NbV5Ga2 [Pbam, no. 55]
functional: r²SCAN
electric field gradient Vzz at Nb: 5.01 ×10²¹ V/m²
EFG asymmetry parameter η at the Nb site: 0.60
Nb quadrupolar coupling constant CQ (absolute value): 38.8 MHz
Nb NQR frequency ν_NQR (highest line): 6.26 MHz
electric field gradient Vzz at Ga: 2.06 ×10²¹ V/m²
EFG asymmetry parameter η at the Ga site: 0.18

Ca2RhO4 [Pbam]
functional: r²SCAN
Ca 3d projected DOS at the Fermi level (states/eV per Ca atom): 0.018
Rh 4d projected DOS at the Fermi level (states/eV per Rh atom): 0.82
O 2p projected DOS at the Fermi level (states/eV per O atom): 0.13

K2AuP [Cmcm], holes
functional: r²SCAN+SOC
remark: The undoped crystal's own electrons and holes change the coefficient by 10 μV/K or more up to 10¹⁹ per cm³ at 900 K, and the second set's often at heavier doping and lower temperature too. Those values hang on the gap, and on giving electrons and holes the same relaxation time. r2SCAN usually makes a gap too narrow. HSE06 gives these bands a gap of 1.41 eV
maximum S²σ/τ at room temperature: 10 ×10¹⁰ W/(m K² s)
maximum S²σ/τ at 600 K: 19 ×10¹⁰ W/(m K² s)
maximum S²σ/τ at 900 K: 26 ×10¹⁰ W/(m K² s)

In15SnO24 [C2, no. 5]
functional: r²SCAN
ΔEf: -1.83 eV atom⁻¹

La2Ni4ZnGe3 [P-4m2, no. 115]
functional: r²SCAN
C11: 199 GPa
C12: 50.7 GPa
C13: 101 GPa
C33: 157 GPa
C44: 46.4 GPa
C66: 18.3 GPa

Y2ScZn [P4mm]
functional: PET-OMat-S (machine-learned potential)
lowest optical phonon frequency at Γ (imaginary shown as negative): 97.72 1/cm

Ti2AgGa3 [Imm2, no. 44]
functional: r²SCAN
dip position in the reflection spectrum: 420 nm
reflectance at the dip: 44 %

Cu2Al2TeSe3 [C2, no. 5], fluorine incorporated on the selenium sublattice (FSe), 4c site (0.25, 0.26, 0.75)
functional: HSE
ε(1-/1+) − Ev: 1.48 eV
Ec − ε(1-/1+): 0.61 eV

Hf0.733Ti0.267S3 [P2_1/m, no. 11], random-alloy phase
functional: HSE
calculated band gap including spin-orbit coupling: 1.68 eV
calculated smallest direct band-gap energy Eg,dir: 1.72 eV
calculated band-gap bowing: 0.33 eV

Rh5Zn6 [Immm]
functional: r²SCAN
average Bader volume of Rh: 16.8 Å^3
average Bader volume of Zn: 11.9 Å^3

Sc3PtC4 [Immm, no. 71]
functional: r²SCAN
volume: 11.8 A^3/atom

SrNiSn4 [Cmcm, no. 63]
functional: r²SCAN
distance between the nearest nickel and tin atoms: 2.56 Å
smallest tin–tin separation d_min: 3.00 Å
distance between the nearest strontium and tin atoms: 3.37 Å

YNi2In [P6_3/mmc, no. 194]
functional: GGA-PBEsol
lowest optical phonon frequency at Γ (imaginary shown as negative): 83.71 1/cm
e-ph resistivity at room temperature (I ∥ ab): 18.45 uOhm cm
c-axis ρe-ph at room temperature: 28.08 uOhm cm
e-ph coupling constant: 0.369
electron mean free path λ (300 K): 5.697 nm

InGaAs2 [I-42d]
functional: r²SCAN+rVV10
me*: 0.04 m0

epsilon-Tm2S3, hole-type charge carriers
functional: HSE
absolute Seebeck coefficient S(T = 900 K) at doping level N = 1e+18 cm⁻³: 760 μV/K
absolute Seebeck coefficient S(T = 900 K) at doping level N = 1e+19 cm⁻³: 562 μV/K
absolute Seebeck coefficient S(T = 900 K) at doping level N = 1e+20 cm⁻³: 366 μV/K
absolute Seebeck coefficient S(T = 900 K) at doping level N = 1e+21 cm⁻³: 185 μV/K

BaPb3Cl8 [I4/mmm, no. 139]
functional: r²SCAN+rVV10
E above hull: 35 meV per atom
crystal binding energy relative to isolated atoms: 3.66 eV atom⁻¹
ρ_calc: 4.96 g/cm³
formation energy with SOC: -1.737 eV atom⁻¹